Calculated properties

r2SCAN with HSE06's shift run on amorphous Sb39Ge5Se56 (remark: a learned potential made the glass; this method failed a lab check: Tauc gap, between like materials) finished: theoretical Tauc gap = 1.161 eV
r2SCAN with HSE06's shift run on amorphous Ti67Nb18Si15 oxide (remark: a learned potential made the glass) finished: theoretical Tauc gap = 4.11 eV, refractive index at 633 nm = 2.225
r2SCAN with HSE06's shift run on a-Sb14Si10Te61Se15 (remark: a learned potential made the glass; this method failed a lab check: Tauc gap, between like materials) finished: theoretical Tauc gap = 0.720 eV
r2SCAN with HSE06's shift run on a-Si0.87B0.13O1.222N0.475 (remark: a learned potential made the glass) finished: theoretical Tauc gap = 5.458 eV, refractive index at 633 nm = 1.607
r2SCAN with HSE06's shift run on amorphous 68.4SiO2–23.7Al2O3–7.9B2O3 (mol%) (remark: a learned potential made the glass) finished: theoretical Tauc gap = 6.733 eV, refractive index at 633 nm = 1.502